| formula | symmetry | theory | remark | result |
|---|---|---|---|---|
| ScSbN | P21/m | r2SCAN+rVV10 | - | unit cell volume (Z = 26) 1390 Å³ |
| As3Ga3N4Sb2 | P3m1 | r2SCAN+rVV10 | - | unit cell volume 205.6 Å³; number of atoms in the cell 12; volume per atom 17.13 Å³ |
| SrMg2Ti2O7 | Cm | SevenNet-l3i5 (machine-learned potential) | - | unit cell volume (Z = 4) 561.4 Å³ |
| PdNi2AgIn2 | Cmmm | HSE06 | - | unit cell volume 215.9 Å³; number of atoms in the cell 12 |
| CaMgBiI | R-3m | PET-OMat-S+D3(BJ) (machine-learned potential) | - | unit cell volume (hexagonal axes, 24 atoms) 804.0 Å³ |
| monoclinic ordered ZrPtSn0.5Ge0.5 | Pm | r2SCAN | - | unit cell volume (24 atoms) 494.6 Å³ |
| tetragonal TiSiSe | P4/nmm | r2SCAN | doubtful: it relaxed to a cell whose proportions differ from the given one's by over 8% | cell volume 102.2 Å³; number of formula units Z 2; volume per atom 17.04 Å³ |
| orthorhombic Hf3Si3N8 | Imm2 | r2SCAN | - | unit-cell volume (Z = 2) 311.1 Å³; volume per atom 11.11 Å³ |
| Pb3TeSe8 | R-3m | rVV10 | - | cell volume (hexagonal axes) 1012 Å³; number of formula units Z 3; volume per atom 28.11 Å³ |
| rhombohedral Fe6GaH | R-3 | PBEsol | - | volume of the conventional unit cell (hexagonal axes, Z = 3) 242.2 Å³; volume per atom 10.09 Å³ |
| Sc2Au2CdCu | I4/mmm | HSE06 | - | unit-cell volume (Z = 4) 437.6 Å³ |
| cubic TaCo | Pm-3m | r2SCAN | - | unit cell volume 28.96 Å³; number of formula units Z 1 |
| AlIn3Cu2 | Fmm2 | PBEsol | - | unit-cell volume 433.1 Å³; number of formula units Z 4 |
| Gd2Ag2In | P4/mbm | PBE+U | - | unit cell volume 250.4 Å³; number of formula units Z 2 |
| tetragonal MnNi4Si2Ge4 | I-42m | r2SCAN | - | cell volume V (22 atoms) 316.6 Å³ |
| rhombohedral Ge5Si3 | R3m | PBEsol | - | cell volume V (hexagonal axes) 518.5 Å³; number of formula units Z 3 |
| orthorhombic PtAl3 | Cmcm | r2SCAN | - | unit cell volume (Z = 4) 260.8 Å³ |
| tetragonal Y2AsSb | P4/mmm | r2SCAN | - | unit cell volume 109.6 Å³; number of formula units Z 1; volume per atom 27.40 Å³ |
| monoclinic In5As3S3 | Cm | r2SCAN+rVV10 | - | cell volume V 604.8 Å³; number of formula units Z 2 |
| RbCrS2 | R3m | HSE06 | - | unit-cell volume (hexagonal axes, 12 atoms) 259.5 Å³; volume per atom 21.62 Å³ |
| tetragonal Ba2AgAu6 | I4/mmm | r2SCAN | - | unit cell volume (18 atoms) 457.4 Å³ |
| Ge4AsP3Se4 | P1 | rVV10 | - | cell volume V 298.2 Å³; number of formula units Z 1; volume per atom 24.85 Å³ |
| monoclinic ZnInAl3 | Cm | BEEF-vdW | - | unit-cell volume (Z = 2) 199.8 Å³ |
| tetragonal Tl2MgSiS4 | I-42m | vdW-DF-C09 | - | conventional cell volume (Z = 2) 372.6 Å³; volume per atom 23.29 Å³ |
| Al5P4As | Imm2 | r2SCAN | - | unit cell volume 420.5 Å³; number of formula units Z 2; volume per atom 21.03 Å³ |
| tetragonal Li2VSiO5 (lithium vanadyl silicate) | P4/nmm | HSE06 | - | cell volume V (Z = 2) 179.1 Å³ |
| YHfPd2 | R-3m | r2SCAN | - | cell volume V (hexagonal axes, 12 atoms) 248.4 Å³ |
| AgF | P63/mmc | vdW-DF3-opt1 | - | unit cell volume (4 atoms) 55.03 Å³ |
| cubic Sn3Sb2 | Pn-3m | MACE-MPA-0 (machine-learned potential) | - | unit-cell volume (Z = 2) 370.7 Å³ |
| orthorhombic Nb2Co2CuAg | Pmma | PBEsol | - | conventional cell volume 165.5 Å³; number of atoms in the cell 12 |
| rhombohedral ScIn2CrO6 | R3 | B3PW91 | - | cell volume V (hexagonal axes, 30 atoms) 350.4 Å³; volume per atom 11.68 Å³ |
| tetragonal MgGa2Te4 | I422 | SevenNet-l3i5 (machine-learned potential) | - | conventional cell volume 419.6 Å³; number of atoms in the cell 14 |